Calculated properties

Task: estimate the HSE06 hybrid DFT result for rhombohedral NaHoSe2 [R-3m, #166] (remark: 4f levels left out).
Answer: theoretical band gap 2.68 eV

Q: What does r2SCAN+rVV10 give for monoclinic Y2ScTe4 [C2/m, #12]?
A: The bulk over shear modulus is 1.75, the longitudinal sound speed is 3.77 km/s, the transverse sound speed is 2.15 km/s, the mean sound speed is 2.39 km/s, the Debye temperature is 225 K and the minimum lattice thermal conductivity is 0.45 W/(m K).

Task: estimate the HSE06 hybrid DFT result for CuNiRhO4 [Imma].
Answer: theoretical gap of one spin 3.32 eV

Task: estimate the r2SCAN meta-GGA result for cubic RhCoInAl [F-43m, #216] (remark: doubtful: the cells may be in different spin or electronic states, so their differences needn't come from the stated change).
Answer: bulk modulus 182 GPa

Task: estimate the PBEsol+DMFT result for trigonal Co2Ga2Se5 [P-3m1, #164] (at the lattice parameters of Mn2Ga2Se5).
Answer: largest lasting moment of a d shell in the paramagnet 1.088 μB, largest instantaneous moment of a d shell 1.663 μB and mass enhancement of the quasiparticles 3.757

Q: What does r2SCAN+rVV10 give for La3IrSb [Pnma]?
A: The states at Fermi level with spin-orbit coupling is 0.76 per eV per atom.

Task: estimate the r2SCAN meta-GGA result for monoclinic Ag5Cl5F2 [C2/m, #12].
Answer: formation energy -0.78 eV per atom

Task: estimate the r2SCAN+rVV10 result for C7H3Br2NO5 [P21/c].
Answer: energy above hull 401 meV/atom, cohesive energy 4.94 eV/atom and density 2.54 g/cm³

Q: What does HSE06 hybrid DFT give for tetragonal CuMgNiF6 [P42nm, #102]?
A: The theoretical least direct gap is 4.30 eV.

Q: What does r2SCAN+SOC give for hole transport in antiperovskite Sm3TlC (remark: The undoped crystal's own electrons and holes change the coefficient by 10 μV/K or more up to 10²⁰ per cm³ at 300 K, up to 10²¹ at 600 K and up to 10²¹ at 900 K, and the second set's often at heavier doping and lower temperature too. Those values hang on the overlap, and on giving electrons and holes the same relaxation time. r2SCAN can close a real gap. In the DFT code and without spin-orbit coupling, HSE06 gives these bands no gap)?
A: The highest power factor over relaxation time (300 K) is 10 ×10¹⁰ W/(m K² s), the highest power factor over relaxation time (600 K) is 25 ×10¹⁰ W/(m K² s) and the highest power factor over relaxation time (900 K) is 25 ×10¹⁰ W/(m K² s).

Q: What does r2SCAN+SOC give for Ba2ZnGe2O7 [P-421m]?
A: The valence spin splitting is 1 meV and the conduction spin splitting is 0.00 meV.

Task: estimate the r2SCAN+SOC result for n-type carriers in bixbyite Lu2O3.
Answer: Seebeck coefficient at 300 K (doping 1e+18 per cm³) -389 μV/K, Seebeck coefficient at 300 K (doping 1e+19 per cm³) -200 μV/K and Seebeck coefficient at 300 K (doping 1e+20 per cm³) -62 μV/K